DFT results

r2SCAN predicts that a dilute Ba impurity in L10 FePt (remark: it replaces Fe) has a heat of solution at saturation of 5.01 eV and a change of volume of 21.6 Å³ per solute atom.
r2SCAN gives a dilute In impurity in HfRhGa (P-62m) (remark: it replaces Ga) a heat of solution at saturation of 0.04 eV and a change of volume of 5.6 Å³ per solute atom.